Computed values

| crystal | symmetry | system | theory | remark | result |
|---|---|---|---|---|---|
| CaMg$_2$BiP | P3m1 | - | r²SCAN+rVV10 and r²SCAN | - | effective LO phonon energy ħω_LO 33 meV |
| CsAgCl$_2$ | Cmcm | - | r²SCAN+rVV10 | - | energy above the hull (EAH) 0.0 meV per atom; energy of cohesion 3.16 eV/atom; mass density 4.47 g/cc |
| AuInGeS$_3$ | Cmcm | mobile electrons | r²SCAN + spin-orbit coupling | The undoped crystal's own electrons and holes change the coefficient by 10 μV/K or more up to 10¹⁸ per cm³ at 900 K, and the second set's often at heavier doping and lower temperature too. Those values hang on the gap, and on giving electrons and holes the same relaxation time. r2SCAN usually makes a gap too narrow. HSE06 gives these bands a gap of 1.23 eV | thermopower at 600 K for a doping level of 1e+18 cm⁻³ -500 μV/K; thermopower at 600 K for a doping level of 1e+19 cm⁻³ -310 μV/K; thermopower at 600 K for a doping level of 1e+20 cm⁻³ -156 μV/K; thermopower at 600 K for a doping level of 1e+21 cm⁻³ -88 μV/K |
| Ti$_3$TaSn$_2$ | P-3m1 | (10-10) face, t$_{film}$ = 4.0 Å | GGA-PBEsol | - | density of states within about 0.2 eV of the Fermi energy 1.616 states/eV per atom |
| AuPS$_2$ | Cm | - | r²SCAN+rVV10 | - | mean atoms-in-molecules (AIM) basin volume for Au 21.8 Å³; mean atoms-in-molecules (AIM) basin volume for P 12.4 Å³; mean atoms-in-molecules (AIM) basin volume for S 26.2 Å³ |
| Ca$_3$Cu$_6$Ga$_5$ | Immm | - | r²SCAN | - | Cu–Ga nearest-neighbor distance 2.47 Å; Ca–Cu nearest-neighbor distance 2.91 Å |
| RbBF$_4$ | Pnma | - | a fit to the RPA's screening (on r²SCAN's bands) | - | range-separation parameter 1.45 Å⁻¹ |
| ordered MgSiAs$_{0.5}$P$_{1.5}$ | C2 | V$_\text{As}$ center, growth conditions most conducive to defect formation | r²SCAN with HSE06 band edges | - | defect formation energy E^f for a mid-gap Fermi level 2.90 eV |
| Y$_6$GeSe$_2$S$_3$ | C2/m | - | r²SCAN | - | ρλ product along the least favorable axis 20.5 ×10⁻¹⁶ Ω m² |
| Mn$_2$(SO$_4$)$_3$ | R-3 | - | r²SCAN+U shifted to the HSE06 gap | - | calculated absorption onset relative to the band gap 0.01 eV; direct absorption onset at α = 10 μm⁻¹ 1.69 eV; direct-transition absorption coefficient α(589 nm) 0.00 per μm; theoretical maximum power conversion efficiency of a 0.5 μm thick solar cell from direct absorption 15.7 % |
| Mn$_2$Au$_4$Zn$_3$ | C2/m | - | r²SCAN | - | modulus of the Mn atomic spin moment with SO coupling 4.15 Bohr magnetons |
| BiSe$_2$ | C2/m | (31-2) face, top layer Se, then Se, Se and Bi, from the bulk band edges | r²SCAN+rVV10 | - | surface ionization energy 5.14 eV |
| ilmenite-type AgBiO$_3$ | - | hole transport | r²SCAN + spin-orbit coupling | The undoped crystal's own electrons and holes change the coefficient by 10 μV/K or more up to 10²¹ per cm³ at 300 K, up to 10²¹ at 600 K and up to 10²¹ at 900 K, and the second set's often at heavier doping and lower temperature too. Those values, of which some even have their sign reversed, hang on the overlap, and on giving electrons and holes the same relaxation time. r2SCAN can close a real gap. HSE06 gives these bands no gap | peak thermoelectric power factor per relaxation time at 300 K 4.1 ×10¹⁰ W/(m K² s) |
| SrIn$_2$Se$_4$ | Fddd | In$_\text{i}$ center | r²SCAN+rVV10 with HSE06 band edges | further charges may be stable | charge-state transition level (+/3+) referenced to the VBM 0.36 eV; charge-state transition level (+/3+) under the CBM 2.19 eV |
| AcBi3S6 | P21/m | S on Bi's site, site 2e at 0.34 0.25 0.9, in the growth that favours it most | r²SCAN+rVV10 with HSE06 band edges | further charges may be stable | defect formation energy at the valence band maximum (q = +1) 1.05 eV; defect formation energy at the valence band maximum (q = 0) 2.23 eV; defect formation energy at the valence band maximum (q = -1) 3.26 eV |
| lacunar spinel AlMo$_4$S$_8$ | F-43m | - | r²SCAN | - | depth of the opposite-spin VBM below the overall VBM 0.09 eV; conduction band edge splitting ΔE$_c$ between spin channels 1.05 eV |